Calculated properties

orthorhombic Cs3H2F (Cmcm) was studied in WC, where its polycrystalline P-wave velocity equals 2.626 km s⁻¹, its polycrystalline transverse sound velocity equals 1.545 km s⁻¹ and its elastic Debye temperature θ_D equals 166.6 K.
Dy2CuAu (Fm-3m) was studied in PET-OMat-S (machine-learned potential), where its polycrystalline P-wave velocity equals 3.219 km s⁻¹, its polycrystalline transverse sound velocity equals 1.588 km s⁻¹ and its elastic Debye temperature θ_D equals 189.2 K.
Within SevenNet-l3i5 (machine-learned potential), HfNi4Cd (F-43m) is found to have a polycrystalline P-wave velocity of 4.969 km s⁻¹, a polycrystalline transverse sound velocity of 2.249 km s⁻¹ and an elastic Debye temperature θ_D of 318.0 K.
Within GGA-PBEsol, HfZr3Au4Al4 (Imm2) (remark: doubtful: it relaxed to a cell whose proportions differ from the given one's by over 8%) is found to have a polycrystalline P-wave velocity of 4.089 km s⁻¹, a polycrystalline transverse sound velocity of 2.062 km s⁻¹ and an elastic Debye temperature θ_D of 262.6 K.
cubic NiTa7 (Pm-3) was studied in SevenNet-0 (machine-learned potential), where its polycrystalline P-wave velocity equals 4.155 km s⁻¹, its polycrystalline transverse sound velocity equals 1.759 km s⁻¹ and its elastic Debye temperature θ_D equals 227.3 K.
Within PET-OMat-S (machine-learned potential), TaIrSi (F-43m) is found to have a polycrystalline P-wave velocity of 4.913 km s⁻¹, a polycrystalline transverse sound velocity of 2.433 km s⁻¹ and an elastic Debye temperature θ_D of 312.7 K.
orthorhombic AgLi3Sr2Ba2As4 (Imm2) was studied in GGA-PBEsol, where its polycrystalline P-wave velocity equals 4.211 km s⁻¹, its polycrystalline transverse sound velocity equals 2.567 km s⁻¹ and its elastic Debye temperature θ_D equals 289.3 K.